We ran GGA-PBEsol on LiCdSb [P6_3mc, no. 186] and found that its elastic constant C44 is 14.99 GPa, its Poisson's ratio (Hill average) is 0.328, its longitudinal speed of sound in a polycrystal is 3.353 km/s, its transverse speed of sound in a polycrystal is 1.698 km/s and its elastic Debye temperature is 197.6 K.
We ran PET-MAD-S 1.6 (machine-learned potential) on ordered Ga0.75Al0.25P0.5Sb0.5 [P3m1, no. 156] and found that its elastic constant C44 is 30.31 GPa, its Poisson's ratio (Hill average) is 0.257, its Vickers hardness (empirical estimate) is 5.472 GPa, its longitudinal speed of sound in a polycrystal is 4.908 km/s, its transverse speed of sound in a polycrystal is 2.809 km/s and its elastic Debye temperature is 320.0 K.
When AgMg2GaSe4 [I-42m, no. 121] is calculated with PET-OMat-S (machine-learned potential), the elastic constant C44 is 22.27 GPa, the Poisson's ratio (Hill average) is 0.350, the longitudinal speed of sound in a polycrystal is 3.967 km/s, the transverse speed of sound in a polycrystal is 1.908 km/s and the elastic Debye temperature is 214.7 K.
We ran PET-OMat-S (machine-learned potential) on Sc3RuAg2 [P4/mmm, no. 123] and found that its elastic constant C44 is 43.55 GPa, its Poisson's ratio (Hill average) is 0.316, its longitudinal speed of sound in a polycrystal is 4.674 km/s, its transverse speed of sound in a polycrystal is 2.424 km/s and its elastic Debye temperature is 302.6 K.
When YIr3Si2 [P6/mmm, no. 191] is calculated with PET-OMat-S (machine-learned potential), the elastic constant C44 is 96.36 GPa, the Poisson's ratio (Hill average) is 0.270, the longitudinal speed of sound in a polycrystal is 5.379 km/s, the transverse speed of sound in a polycrystal is 3.019 km/s and the elastic Debye temperature is 393.4 K.
When ordered In1.5Al0.5AsBi [P3m1, no. 156] is calculated with HSE, the elastic constant C44 is 18.06 GPa, the Poisson's ratio (Hill average) is 0.299, the longitudinal speed of sound in a polycrystal is 3.495 km/s, the transverse speed of sound in a polycrystal is 1.871 km/s and the elastic Debye temperature is 196.7 K.
When La2Pd6In [P-3m1, no. 164] is calculated with r²SCAN, the elastic constant C44 is 21.87 GPa, the Poisson's ratio (Hill average) is 0.363, the longitudinal speed of sound in a polycrystal is 3.921 km/s, the transverse speed of sound in a polycrystal is 1.819 km/s and the elastic Debye temperature is 224.4 K.
When Cs2CaMgBi2 [P-4m2, no. 115] is calculated with PET-MAD-S 1.6 (machine-learned potential), the elastic constant C44 is 7.79 GPa, the Poisson's ratio (Hill average) is 0.225, the longitudinal speed of sound in a polycrystal is 2.473 km/s, the transverse speed of sound in a polycrystal is 1.474 km/s and the elastic Debye temperature is 139.5 K.
When TaVPt2Al2 [P-4m2, no. 115] is calculated with MACE-MPA-0 (machine-learned potential), the elastic constant C44 is 34.59 GPa, the Poisson's ratio (Hill average) is 0.395, the longitudinal speed of sound in a polycrystal is 4.267 km/s, the transverse speed of sound in a polycrystal is 1.776 km/s and the elastic Debye temperature is 229.0 K.
When Cd4HgSeTe4 [I-4] is calculated with SevenNet-l3i5 (machine-learned potential), the elastic constant C44 is 17.74 GPa and the Poisson's ratio (Hill average) is 0.346.
We ran BLYP on CdHfPd2 [Fm-3m, no. 225] and found that its elastic constant C44 is 48.62 GPa, its Poisson's ratio (Hill average) is 0.381, its longitudinal speed of sound in a polycrystal is 3.871 km/s, its transverse speed of sound in a polycrystal is 1.698 km/s and its elastic Debye temperature is 215.6 K.
We ran MACE-MPA-0 (machine-learned potential) on Ni5Au [P4/mmm, no. 123] and found that its elastic constant C44 is 97.64 GPa, its Poisson's ratio (Hill average) is 0.338, its longitudinal speed of sound in a polycrystal is 5.035 km/s, its transverse speed of sound in a polycrystal is 2.491 km/s and its elastic Debye temperature is 361.1 K.
When HfAg2 [P4/nmm] is calculated with HSE, the elastic constant C44 is 57.63 GPa, the Poisson's ratio (Hill average) is 0.317, the longitudinal speed of sound in a polycrystal is 3.681 km/s, the transverse speed of sound in a polycrystal is 1.904 km/s and the elastic Debye temperature is 236.5 K.
When Nb5Ga3C [P6_3/mcm, no. 193] is calculated with SevenNet-0 (machine-learned potential), the elastic constant C44 is 54.03 GPa, the Poisson's ratio (Hill average) is 0.354, the longitudinal speed of sound in a polycrystal is 5.725 km/s, the transverse speed of sound in a polycrystal is 2.723 km/s and the elastic Debye temperature is 363.6 K.
When ZrPdTe4 [P-3m1, no. 164] is calculated with PET-OMat-S (machine-learned potential), the elastic constant C44 is 9.65 GPa, the Poisson's ratio (Hill average) is 0.298, the longitudinal speed of sound in a polycrystal is 2.667 km/s, the transverse speed of sound in a polycrystal is 1.429 km/s and the elastic Debye temperature is 155.5 K.
We ran SevenNet-0 (machine-learned potential) on ordered InP0.5As0.25Sb0.25 [I-4, no. 82] and found that its elastic constant C44 is 19.18 GPa, its Poisson's ratio (Hill average) is 0.335, its Vickers hardness (empirical estimate) is 2.455 GPa, its longitudinal speed of sound in a polycrystal is 3.597 km/s, its transverse speed of sound in a polycrystal is 1.794 km/s and its elastic Debye temperature is 193.9 K.
When Co2PtPd [P4/mmm] is calculated with EAM (force field), the elastic constant C44 is 96.75 GPa, the Poisson's ratio (Hill average) is 0.358, the longitudinal speed of sound in a polycrystal is 4.698 km/s, the transverse speed of sound in a polycrystal is 2.209 km/s and the elastic Debye temperature is 314.7 K.
We ran MACE-MPA-0 (machine-learned potential) on LaMgPO [R-3m, no. 166] and found that its elastic constant C44 is 58.18 GPa, its Poisson's ratio (Hill average) is 0.275, its longitudinal speed of sound in a polycrystal is 5.944 km/s, its transverse speed of sound in a polycrystal is 3.311 km/s and its elastic Debye temperature is 407.1 K.
When MgCoGa [P4/nmm] is calculated with PET-OMat-S (machine-learned potential), the elastic constant C44 is 15.12 GPa, the Poisson's ratio (Hill average) is 0.323, the longitudinal speed of sound in a polycrystal is 4.640 km/s, the transverse speed of sound in a polycrystal is 2.375 km/s and the elastic Debye temperature is 314.5 K.
When Cs2YScS4 [P-3m1] is calculated with PET-OMat-S (machine-learned potential), the elastic constant C44 is 23.46 GPa, the Poisson's ratio (Hill average) is 0.250, the longitudinal speed of sound in a polycrystal is 4.435 km/s, the transverse speed of sound in a polycrystal is 2.560 km/s and the elastic Debye temperature is 279.4 K.
We ran DFT-LDA on LiZrIrSi [F-43m] and found that its elastic constant C44 is 114.8 GPa, its Poisson's ratio (Hill average) is 0.303, its longitudinal speed of sound in a polycrystal is 5.740 km/s, its transverse speed of sound in a polycrystal is 3.052 km/s and its elastic Debye temperature is 418.2 K.
When CaZrP2 [R-3m, no. 166] is calculated with PET-OMAD-S (machine-learned potential), the elastic constant C44 is 69.04 GPa, the Poisson's ratio (Hill average) is 0.238, the longitudinal speed of sound in a polycrystal is 6.259 km/s, the transverse speed of sound in a polycrystal is 3.668 km/s and the elastic Debye temperature is 442.3 K.
When NbPd5Zn [P4/mmm, no. 123] is calculated with PET-OMat-S (machine-learned potential), the elastic constant C44 is 72.45 GPa, the Poisson's ratio (Hill average) is 0.322, the longitudinal speed of sound in a polycrystal is 4.671 km/s, the transverse speed of sound in a polycrystal is 2.395 km/s and the elastic Debye temperature is 316.0 K.
When CoNi2Al3 [P-3m1, no. 164] is calculated with PET-OMat-S (machine-learned potential), the elastic constant C44 is 52.51 GPa, the Poisson's ratio (Hill average) is 0.334, the longitudinal speed of sound in a polycrystal is 6.333 km/s, the transverse speed of sound in a polycrystal is 3.163 km/s and the elastic Debye temperature is 462.5 K.